DFT results

CaGa2 (P63/mmc) | r²SCAN | temperature coefficient of resistance (TCR) at room temperature: 0.36 % per K | volume resistivity at 77 K: 4.9 μΩ·cm | current-weighted average electron MFP ⟨ℓ⟩ at room temperature: 32 nm | Drude relaxation time at room temperature: 42 fs | carrier thermal conductivity at room temperature according to the Wiedemann–Franz law: 23 W m-1 K-1 | plasma frequency ω$_{p}$: 1.9 eV
tetragonal Nb$_{5}$Ni$_{4}$P$_{4}$ (I4/m, no. 87) | r²SCAN | temperature coefficient of resistance (TCR) at room temperature: 0.39 % per K | volume resistivity at 77 K: 5.9 μΩ·cm | 8 nm wire resistivity at room temperature along the best of three axes: 71 μΩ·cm | current-weighted average electron MFP ⟨ℓ⟩ at room temperature: 4.7 nm | Drude relaxation time at room temperature: 15 fs | carrier thermal conductivity at room temperature according to the Wiedemann–Franz law: 14 W m-1 K-1
hexagonal Y$_{3}$Ir$_{2}$In$_{3}$ (P$\bar{6}$2m, no. 189) | r²SCAN | temperature coefficient of resistance (TCR) at room temperature: 0.34 % per K | volume resistivity at 77 K: 12 μΩ·cm | 8 nm wire resistivity at room temperature along the best of three axes: 56 μΩ·cm | current-weighted average electron MFP ⟨ℓ⟩ at room temperature: 4.0 nm | Drude relaxation time at room temperature: 6.0 fs | carrier thermal conductivity at room temperature according to the Wiedemann–Franz law: 14 W m-1 K-1
tetragonal YAu$_{2}$Si$_{2}$ (I4/mmm, no. 139) | r²SCAN | temperature coefficient of resistance (TCR) at room temperature: 0.36 % per K | volume resistivity at 77 K: 3.3 μΩ·cm | 8 nm wire resistivity at room temperature along the best of three axes: 35 μΩ·cm | current-weighted average electron MFP ⟨ℓ⟩ at room temperature: 10 nm | Drude relaxation time at room temperature: 11 fs | carrier thermal conductivity at room temperature according to the Wiedemann–Franz law: 41 W m-1 K-1
orthorhombic Y$_{2}$Ga$_{3}$Si (Pmm2, no. 25) | r²SCAN | temperature coefficient of resistance (TCR) at room temperature: 0.35 % per K | volume resistivity at 77 K: 6.6 μΩ·cm | 8 nm wire resistivity at room temperature along the best of three axes: 42 μΩ·cm | current-weighted average electron MFP ⟨ℓ⟩ at room temperature: 6.1 nm | Drude relaxation time at room temperature: 8.5 fs | carrier thermal conductivity at room temperature according to the Wiedemann–Franz law: 21 W m-1 K-1
rhombohedral NbV$_{2}$C$_{2}$ (R$\bar{3}$m, no. 166) | r²SCAN | temperature coefficient of resistance (TCR) at room temperature: 0.47 % per K | volume resistivity at 77 K: 1.1 μΩ·cm | 8 nm wire resistivity at room temperature along the best of three axes: 30 μΩ·cm | current-weighted average electron MFP ⟨ℓ⟩ at room temperature: 6.7 nm | Drude relaxation time at room temperature: 13 fs | carrier thermal conductivity at room temperature according to the Wiedemann–Franz law: 43 W m-1 K-1
orthorhombic Ca$_{2}$NiPdZn (Imm2, no. 44) | r²SCAN | temperature coefficient of resistance (TCR) at room temperature: 0.35 % per K | volume resistivity at 77 K: 2.0 μΩ·cm | 8 nm wire resistivity at room temperature along the best of three axes: 15 μΩ·cm | current-weighted average electron MFP ⟨ℓ⟩ at room temperature: 12 nm | Drude relaxation time at room temperature: 18 fs | carrier thermal conductivity at room temperature according to the Wiedemann–Franz law: 65 W m-1 K-1